DFT results

We ran PBEsol+DMFT on TiNbSn2As2 (No. 99) (+1.5% biaxial strain parallel to (001)) and found that its electronic heat capacity coefficient γ is 4.884 mJ/(mol K²). We ran PBEsol+DMFT on Ta2V3Fe (No. 166) and found that its electronic heat capacity coefficient γ is 16.032 mJ/(mol K²). When Ti3VC2P2 (P-3m1) is calculated with PBEsol+DMFT, the electronic heat capacity coefficient γ is 9.784 mJ/(mol K²). We ran PBEsol+DMFT on Mn6Al2GaB6 (No. 12) and found that its electronic heat capacity coefficient γ is 54.12 mJ/(mol K²).